Computed values

With r2SCAN meta-GGA, we obtain for La$_{2}$MgPt$_{4}$Sn$_{3}$ (P-4m2) a states at Fermi level with spin-orbit coupling of 0.49 per eV per atom.
Calculations on Bi$_{3}$HfLa (Pbcm) with r2SCAN+rVV10 yield a states at Fermi level with spin-orbit coupling of 0.43 per eV per atom.